Computed values

* HfZrSi2 (Pmn21): r2SCAN cell volume V 138.3 Å³, number of formula units Z 2
* LaFe2Ge2 (I4/mmm): SevenNet-0 (machine-learned potential) cell volume 177.2 Å³, number of formula units Z 2, volume per atom 17.72 Å³
* PtAu (Pm-3m): BEEF-vdW unit cell volume (2 atoms) 34.52 Å³
* MgCd4S3Se2 (R3m): r2SCAN+D3(BJ) unit-cell volume (hexagonal axes) 772.9 Å³, number of formula units Z 3, volume per atom 25.76 Å³
* HfZrSi (P4/mbm): r2SCAN conventional cell volume 227.5 Å³, number of formula units Z 4, volume per atom 18.96 Å³
* Nb5Al (Cmmm): r2SCAN+SOC cell volume V (Z = 2) 211.8 Å³, volume per atom 17.65 Å³
* CoBiO3 (Pm-3m): r2SCAN cell volume 53.27 Å³, number of formula units Z 1
* Eu2(CN2)F2 (P-3m1): r2SCAN cell volume V 115.6 Å³, number of atoms in the cell 7
* Lu2Cu2O2SeS (P4mm): r2SCAN cell volume V (Z = 1) 121.4 Å³
* PbCaNbSnO6 (F-43m): PBEsol cell volume 529.1 Å³, number of atoms in the cell 40
* SiSb2 (Pa-3): PET-OMAD-S (machine-learned potential) unit cell volume (Z = 4) 291.1 Å³
* CuAgZn4In2Se8 (Amm2): PBEsol unit cell volume 766.1 Å³, number of formula units Z 2
* Zr2TiN3 (I4/mmm): PBE conventional cell volume (12 atoms) 136.3 Å³, volume per atom 11.36 Å³
* SrMn5P3 (Cmcm): r2SCAN unit cell volume 577.1 Å³, number of formula units Z 4, volume per atom 16.03 Å³
* LaSbO4 (lanthanum orthoantimonate) (P21/c): r2SCAN+rVV10 unit-cell volume (24 atoms) 350.9 Å³, volume per atom 14.62 Å³
* Ba2CaHf3O9 (Amm2): MACE-MPA-0 (machine-learned potential) cell volume V 436.9 Å³, number of atoms in the cell 30